| Formula | Space group | Theory | Remark | ε∞ | n | Birefringence | Electronic zero-frequency reflectivity R(0) | Electronic polarisability [Å³ per formula unit] | Highest polar LO phonon frequency [cm⁻¹] |
|---|---|---|---|---|---|---|---|---|---|
| Ag3(PF6)F2 | C222 | r2SCAN and r2SCAN+rVV10 | has imaginary modes | 2.51 | 1.58 | 0.021 | 0.051 | 14.3 | 890 |